Simulation summary

formula & space group & theory & width of the hyperbolic frequency range [eV] & mean interband ε″ (800–2500 nm) \\
\hline
Sc5Pd6Ag & Immm & DFT-r2SCAN & 0.00 & 33 \\
Sr2YScSe4 & P2/m & r²SCAN+rVV10 & 0.00 & 4.0 \\
Hf6PdSn2 & P-62m & DFT-r2SCAN & 0.00 & 25 \\
InBi & Immm & r²SCAN+rVV10 & 0.00 & 35 \\
SrPtZn6 & P4/mmm & DFT-r2SCAN & 0.00 & 43 \\
LaSc3 & Imm2 & DFT-r2SCAN & 0.00 & 49 \\
La5CuAg4 & P4/mmm & DFT-r2SCAN & 0.00 & 23 \\
Rh5PtGa4 & P4/mmm & DFT-r2SCAN & 0.00 & 38 \\
Pd4In3Ga4 & Immm & DFT-r2SCAN & 0.00 & 44 \\
IrPd2Al8 & C2/m & DFT-r2SCAN & 0.00 & 34 \\
BaRhInGe & P4/nmm & DFT-r2SCAN & 0.27 & 26 \\
Ta4CoB & P4/mcc & DFT-r2SCAN & 0.00 & 47 \\
Ca2Ni3CuGe4 & P-4m2 & DFT-r2SCAN & 0.00 & 35 \\
MoRh & P4/mmm & DFT-r2SCAN & 0.00 & 41 \\
MoRhP2 & P63/mmc & DFT-r2SCAN & 0.00 & 16 \\
SrLaPd4In2 & P-6m2 & DFT-r2SCAN & 0.00 & 24 \\
Ca2RhPt3Al4 & P-4m2 & DFT-r2SCAN & 0.00 & 47 \\
PdPtAuB & R3m & DFT-r2SCAN & 0.29 & 23 \\
Y2Cu3Au & Imm2 & DFT-r2SCAN & 0.00 & 48 \\
Zn2Ga8Al & C2/m & DFT-r2SCAN & 0.00 & 75 \\
Ag6Ga5 & C2/m & DFT-r2SCAN & 0.00 & 70 \\
Nb2Rh3In & P4/mmm & DFT-r2SCAN & 0.00 & 36 \\
La5RhZn4 & P4/mmm & DFT-r2SCAN & 0.00 & 40 \\
Sr2PdZn6 & P-3m1 & DFT-r2SCAN & 0.00 & 46 \\